Within QSGW with the vertex, AsPO4 (Pnma) is found to have a fundamental gap from vertex-corrected quasiparticle self-consistent GW of 8.76 eV and a minimum direct band gap from QSGW with vertex corrections of 8.76 eV.